Simulation summary

CaPtInSn [C2/m] was studied in r2SCAN, where its mean Bader effective charge QB of Ca equals 1.39 e, its mean Bader effective charge QB of Pt equals -1.56 e, its mean Bader effective charge QB of In equals 0.09 e and its mean Bader effective charge QB of Sn equals 0.07 e.